When hexagonal SnCuP in P-62m is calculated with HSE06, the cell volume is 163.1 Å³ and the number of formula units Z is 3.
We ran PET-MAD-S 1.6+D3(BJ) (machine-learned potential) on Ba2SrMoO6 in Fm-3m and found that its cell volume is 629.1 Å³ and its number of formula units Z is 4.
We ran PBE on Al7CCl12 in R-3 and found that its cell volume (hexagonal axes, 60 atoms) is 1325 Å³.
We ran r²SCAN on trigonal NaY2OF5 in P3m1 and found that its cell volume (9 atoms) is 121.4 Å³ and its volume per atom is 13.49 Å³.
We ran r²SCAN on hexagonal Nd2ZnSi3 in P6/mmm and found that its cell volume (Z = 2) is 246.8 Å³ and its volume per atom is 20.57 Å³.
We ran r2SCAN+rVV10 on cubic ScAu2Ga in Fm-3m and found that its cell volume is 279.2 Å³ and its number of atoms in the cell is 16.
We ran vdW-DF2 on hexagonal BaO in P6_3/mmc and found that its cell volume (4 atoms) is 106.4 Å³.
We ran MACE-MPA-0+D3(BJ) (machine-learned potential) on monoclinic TaNbCl8 in C2 and found that its cell volume is 498.3 Å³, its number of formula units Z is 2 and its volume per atom is 24.92 Å³.
We ran HSE06+D3 on orthorhombic BaCdZnAs2 in Pnma and found that its cell volume is 478.0 Å³, its number of atoms in the cell is 20 and its volume per atom is 23.90 Å³.
When rhombohedral Sr2OsRhO6 in R-3 is calculated with r²SCAN, the cell volume (hexagonal axes) is 370.8 Å³ and the number of atoms in the cell is 30.
We ran HSE06 on tetragonal Cs2TlCl5 in I4mm and found that its cell volume (Z = 2) is 617.2 Å³ and its volume per atom is 38.58 Å³.
When rhombohedral Ba3(AsO4)2 in R-3m is calculated with r²SCAN, the cell volume (hexagonal axes) is 617.0 Å³ and the number of formula units Z is 3.